Calculated properties

When SnZrSSe<sub>3</sub> (No. 11) is calculated with PET-OMAD-S+D3(BJ) (machine-learned potential), the cell volume is 272.7 Å³ and the number of formula units Z is 2.

We ran RPBE on orthorhombic lanthanum scandate and found that its cell volume is 278.0 Å³ and its number of formula units Z is 4.

We ran PET-OMat-S (machine-learned potential) on Cs<sub>3</sub>NbSeTe<sub>3</sub> (No. 160) and found that its cell volume (hexagonal axes, 24 atoms) is 1181 Å³.

When Ge<sub>4</sub>SnC<sub>3</sub> (No. 156) is calculated with GFN1-xTB (tight binding), the cell volume (8 atoms) is 127.9 Å³ and the volume per atom is 15.99 Å³.

When BaZnBr<sub>4</sub> (No. 141) is calculated with r2SCAN+rVV10, the cell volume is 876.5 Å³ and the number of formula units Z is 4.

When K<sub>2</sub>BaHgBi<sub>2</sub> (No. 26) is calculated with r2SCAN+rVV10, the cell volume (Z = 2) is 442.3 Å³.

We ran r²SCAN on Hf5Pd3 (P63/mcm) and found that its cell volume (16 atoms) is 309.3 Å³.

We ran HSE on SrCa4O5 (C2/m) and found that its cell volume is 289.4 Å³ and its number of formula units Z is 2.